Computed values

DFT-r2SCAN run on La4PtSi3 (space group Pmm2) finished: magnetic moment = 1.11 μB per formula unit
DFT-r2SCAN run on W2Si (space group I4/mcm) finished: magnetic moment = 0.00 μB per formula unit
DFT-r2SCAN run on Cs2CuVTe3S (space group Pbcm) finished: magnetic moment = 0.00 μB per formula unit
DFT-PBE run on Fe2SeTe (space group P-6m2) (remark: another spin order may be lower) finished: magnetic moment = 4.46 μB per formula unit